{"formula": "Nb4Ru2Mo3", "sg": "P-3m1", "xc": "MACE-MPA-0 (machine-learned potential)", "volume of the conventional unit cell [Å³]": 146.7, "number of atoms in the cell": 9}
{"formula": "Pt1 Te1", "sg": "R3̄m, no. 166", "xc": "BEEF-vdW", "cell volume V (hexagonal axes) [Å³]": 295.7, "number of formula units Z": 6}
{"formula": "Ru3 Sn2 Ta2", "sg": "R3m, no. 160", "xc": "r2SCAN meta-GGA", "cell volume V (hexagonal axes, 21 atoms) [Å³]": 366.0, "volume per atom [Å³]": 17.43}
{"formula": "Ge2 Mo1 Zr2", "sg": "P4/mbm, no. 127", "xc": "r2SCAN meta-GGA", "cell volume (10 atoms) [Å³]": 178.7, "volume per atom [Å³]": 17.87}